[r²SCAN+rVV10] ZrI4 (C2/c): bulk modulus = 12 GPa
[r²SCAN+U+rVV10] MnCdTlCl₅ (C2/c): electron effective mass at 8° from the c axis = 0.86 m₀, mn* at 8° to the bc-plane normal = 3.0 m₀, me* along b = 4.6 m₀
[r²SCAN+rVV10] C13H8BrNOS (P21): mh* (∥ b) = 3.4 m₀, hole effective mass along the a axis = 43 m₀
[r²SCAN+D3(BJ)-ATM] Ti₂Pt₂GeSn (R3m): lowest Γ-point phonon frequency excluding acoustic modes (imaginary reported as negative) = 83.58 1/cm, mean electronic dielectric constant ε∞ = 17.96, orientationally averaged refractive index in the long-wavelength limit = 4.238
[r²SCAN+rVV10 with HSE06 band edges] Si (110) [Fd-3m]/GaAs (110) [F-43m] heterointerface: valence band offset Ev(Si) − Ev(GaAs) = -0.33 eV [measured: the interface of Si with GaAs: valence band offset 0.05 eV (in size, GaAs layer deposited on Si, strain state unknown)]
[HSE12] copper germanium sulfide (Imm2): volume per atom = 18.6 A^3/atom
[HSE06 hybrid DFT] InSe₃ (P1): high-frequency dielectric constant = 7.36, refractive index n = 2.71, optical anisotropy Δn = 0.379, sub-gap reflectivity R = 0.213, high-frequency polarizability α∞ = 18.8 Å³ per formula unit
[HSE06 hybrid DFT] (10-10) HP-bismuth oxide surface, terminated by O over O and BiO, from the bulk band edges: VBM depth below vacuum = 5.56 eV
[vdW-DF-cx] Cu₂NiSc₂ (I4/mmm): density of states N(E) averaged over approximately EF ± 0.2 eV = 0.507 states/eV per atom
[r2SCAN meta-GGA] AlHg₂CuS₄ (I-4): volume per atom = 21.8 A^3/atom
[r2SCAN meta-GGA] Ba2RhIrSn4 (Amm2): elastic stiffness C44 = 17.3 GPa, elastic stiffness C55 = 24.5 GPa, elastic stiffness C66 = 56.2 GPa
[DFT-LDA] C₁₄N₂H₆SeS (P1), at 1.5 GPa: theoretical minimum direct band gap = 1.579 eV
[SOGGA] HMnCl₃ (P-1), two-dimensional crystal, 1-layer slab (remark: not the ground state): VBM depth below vacuum = 5.84 eV
[GW (G₀W₀@HSE06)] ordered Sc₀.₇₅In₀.₂₅N (Pm-3m), at 1.5 GPa: theoretical minimum direct band gap = 1.650 eV
[HSE06 hybrid DFT] W₃ZrHf₂N₆ (P-62m): density of states N(E) averaged over approximately EF ± 0.4 eV = 0.102 states/eV per atom
[r2SCAN meta-GGA] MnP-type nickel germanide, [010] axis strained uniaxially by -3%: density of states N(E) averaged over approximately EF ± 0.2 eV = 0.307 states/eV per atom, longitudinal stress in uniaxial tension (+) or compression (−) = -2.364 GPa